{"compound": "CaAgBi", "space_group": "P63mc", "system": "bismuth vacancy, under the most favorable growth conditions for the defect", "method": "r2SCAN+rVV10 with HSE06 band edges", "remark": "further charges may be stable", "E_f(q = +1, EF = E_VBM) [eV]": 2.36, "E_f(q = 0, EF = E_VBM) [eV]": 2.30, "E_f(q = -1, EF = E_VBM) [eV]": 2.44}